r²SCAN + spin-orbit coupling run on lanthanum gallium chloride La3Ga4Cl (I4/mcm), electron transport (remark: The undoped crystal's own electrons and holes change the coefficient by 10 μV/K or more up to 10²¹ per cm³ at 300 K, up to 10²¹ at 600 K and up to 10²¹ at 900 K, and the second set's often at heavier doping and lower temperature too. Those values, of which some even have their sign reversed, hang on the overlap, and on giving electrons and holes the same relaxation time. r2SCAN can close a real gap. HSE06 gives these bands no gap) finished: 300 K Seebeck coefficient when doped to 1e+18 carriers per cubic centimeter = -4 μV K⁻¹, 300 K Seebeck coefficient when doped to 1e+19 carriers per cubic centimeter = -4 μV K⁻¹, 300 K Seebeck coefficient when doped to 1e+20 carriers per cubic centimeter = -3 μV K⁻¹, 300 K Seebeck coefficient when doped to 1e+21 carriers per cubic centimeter = 0 μV K⁻¹